Computed values

[r²SCAN] IrLaBa2 (space group No. 160): optical dielectric constant (real part, 633 nm) = 0.94, imaginary part of the dielectric constant at a wavelength of 633 nm = 11